First-principles data

DFT-r2SCAN run on Y8Si5As (I-4) finished: electrons per atom (filled shells, As 4p) = 3.9, band centre from the Fermi level (filled shells, As 4p) = -3.33 eV
DFT-r2SCAN run on tetragonal Al3 Mg1 Y2 Zn4 (P-4m2) finished: electrons per atom (filled shells, Y 4d) = 2.4, band centre from the Fermi level (filled shells, Y 4d) = -1.91 eV, electrons per atom (filled shells, Zn 3d) = 9.9, band centre from the Fermi level (filled shells, Zn 3d) = -7.61 eV, electrons per atom (filled shells, Al 3p) = 3.1, band centre from the Fermi level (filled shells, Al 3p) = -2.68 eV